Calculated properties

| Compound | Symmetry | Case | Functional | Remark | Result | expt. |
|---|---|---|---|---|---|---|
| ZrPdIn | Cmcm | - | r2SCAN+D3(BJ)-ATM | - | computed band gap 0.00 eV | - |
| Na4ScAs | P4/nmm | - | DFT (r2SCAN) | - | formation energy -0.51 eV/atom | - |
| Ho5CoSb2 | Pnma, #62 | - | r2SCAN+rVV10 | 4f moments left out | log moment slope with log volume 5.61; hydrostatic bulk modulus 66.8 GPa | - |
| Ge | P43212 | +3% biaxial strain in the (001) plane, other dimensions held | N12-SX | - | computed smallest direct gap 0.640 eV | - |
| CsLaTeS | P1 | - | PET-OMAD-S (machine-learned potential) | - | transverse speed of sound in a polycrystal 1.657 km/s; elastic Debye temperature 165.7 K | - |
| Ag2Sb | Fm-3m | on the lattice of Rh2Sb | OFR2 | - | density of states within about 0.2 eV of the Fermi level 0.297 states/eV per atom; mean Fermi velocity 11.34 10⁵ m/s | - |
| Sr5In2Al3Sn | P-6m2, #187 | 119Sn Mössbauer resonance | DFT (r2SCAN) | - | isomer shift against CaSnO3 or SnO2 (Sn) 1.95 mm/s; quadrupole splitting (Sn) -0.31 mm/s; field gradient Vzz (Sn) 3.75 ×10²¹ V/m²; field gradient's asymmetry (Sn) 0.00 | - |
| K2Sn2Se5 | C2/c, #15 | - | r2SCAN+rVV10 shifted to the HSE06 gap | - | refractive index at 589 nm (along b) 2.87; refractive index at 589 nm (perpendicular to the bc plane) 2.96; refractive index at 589 nm (along c) 3.45 | - |
| dicobalt silicide (Co2Si) | Fm-3m, #225 | - | DFT (r2SCAN) | - | formation energy -0.02 eV/atom | Co2Si (Pnma): formation enthalpy -115 kJ/mol (298 K) |
| TaV2Fe3 | P4/mmm, #123 | - | DFT (r2SCAN) | - | Curie temperature 1170 K; mean field temperature 1560 K; Curie Weiss temperature -2300 K; magnon bandwidth 709 meV | - |
| Ca2MgIr4Ge3 | P-4m2, #115 | - | DFT (r2SCAN) | - | resistivity times mean free path along worst axis 22.8 ×10⁻¹⁶ Ω m² | - |
| Zr10Ir3Pt3 | P-62m, #189 | - | DFT (r2SCAN) | - | computed band gap 0.00 eV | - |